DFT results

Crystal	Symmetry	Functional	Result
triclinic ZnPSe2S	P-1, no. 2	rVV10	unit cell volume 225.7 Å³; number of atoms in the cell 10; volume per atom 22.57 Å³
trigonal Nb2Si	P-3m1, no. 164	PBEsol	unit cell volume 51.63 Å³; number of formula units Z 1
Ti3ZnC	Pm-3m	r²SCAN	unit cell volume (Z = 1) 71.40 Å³
tetragonal NbV2Si2	P4/mbm, no. 127	HSE06	unit cell volume (10 atoms) 137.8 Å³
NaInB2C2	P-3m1	PET-OMat-S (machine-learned potential)	unit cell volume 66.88 Å³; number of atoms in the cell 6
rhombohedral B8N4AsP3	R3m, no. 160	GFN1-xTB (tight binding)	unit cell volume (hexagonal axes) 440.8 Å³; number of formula units Z 3
3R-MoS2	R3m, no. 160	r²SCAN+rVV10	unit cell volume (hexagonal axes, Z = 3) 162.3 Å³; volume per atom 18.03 Å³
hexagonal Li3N	P6/mmm, no. 191	PET-OMAD-S+D3(BJ) (machine-learned potential)	unit cell volume 40.84 Å³; number of formula units Z 1
orthorhombic FeAgF4	Cmcm, no. 63	r²SCAN+U	unit cell volume 330.0 Å³; number of atoms in the cell 24
tetragonal GaNbRh2	I4/mmm, no. 139	r²SCAN	unit cell volume 117.7 Å³; number of formula units Z 2
tetragonal Y4La3	I4/mmm, no. 139	r²SCAN	unit cell volume 499.7 Å³; number of formula units Z 2; volume per atom 35.69 Å³
monoclinic PTeAsSe2	Cm, no. 8	PBE+D3(BJ)	unit cell volume (20 atoms) 462.9 Å³
monoclinic Ga3PdCa2	Cm, no. 8	r²SCAN	unit cell volume (Z = 2) 248.0 Å³
tetragonal Pt3Co3Fe2	P4mm, no. 99	EAM (force field)	unit cell volume (Z = 1) 99.04 Å³; volume per atom 12.38 Å³
cubic BiRbK2	Fm-3m, no. 225	PBE+D3	unit cell volume (16 atoms) 661.1 Å³
Cs3RbPd2H4	Amm2	LDA	unit cell volume 463.9 Å³; number of formula units Z 2; volume per atom 23.20 Å³
monoclinic Al2Ga2TeSeS2	Pm, no. 6	HSE06+D3	unit cell volume 202.0 Å³; number of formula units Z 1
tetragonal BiLaNaI	P4/mmm, no. 123	PBE	unit cell volume 144.9 Å³; number of atoms in the cell 4; volume per atom 36.22 Å³
Ba2Sr2Bi2O	I4/mmm	r²SCAN+rVV10	unit cell volume (Z = 2) 471.5 Å³
tetragonal PbSbO2I	I4mm, no. 107	revTPSS	unit cell volume 210.4 Å³; number of formula units Z 2; volume per atom 21.04 Å³
rhombohedral Al2Ru4NbTi	R-3m, no. 166	SevenNet-l3i5 (machine-learned potential)	unit cell volume (hexagonal axes, 24 atoms) 349.6 Å³; volume per atom 14.57 Å³
tetragonal Cr2ScGe2	I4/mmm, no. 139	rMS-RPBEl	unit cell volume 167.3 Å³; number of formula units Z 2; volume per atom 16.73 Å³
K3Si3B2O10Br	C2	r²SCAN	unit cell volume (38 atoms) 541.5 Å³
rocksalt LaN	-	B3LYP	unit cell volume 152.6 Å³; number of formula units Z 4; volume per atom 19.08 Å³
RbK2OCl	P4/mbm	r²SCAN	unit cell volume 279.0 Å³; number of atoms in the cell 10; volume per atom 27.90 Å³
tetragonal ordered K0.5Li0.5MgBi	P4mm, no. 99	LDA	unit cell volume 176.3 Å³; number of atoms in the cell 6
tetragonal Ba3SiSe5	I4/mcm, no. 140	MACE-MPA-0 (machine-learned potential)	unit cell volume 1115 Å³; number of atoms in the cell 36; volume per atom 30.98 Å³
PtIrSi2	Pmn21	MACE-MPA-0 (machine-learned potential)	unit cell volume 118.9 Å³; number of formula units Z 2
cubic In3HfN4	Pm-3m, no. 221	PBE	unit cell volume 104.7 Å³; number of formula units Z 1; volume per atom 13.09 Å³
rhombohedral Al4YNd3O12	R-3c, no. 167	HSE06	unit cell volume (hexagonal axes) 1252 Å³; number of formula units Z 6
monoclinic Y2GeSiO7	Cm, no. 8	r²SCAN	unit cell volume (22 atoms) 298.3 Å³
tetragonal CoNb4P	P4/mcc, no. 124	PBE	unit cell volume 188.8 Å³; number of atoms in the cell 12; volume per atom 15.73 Å³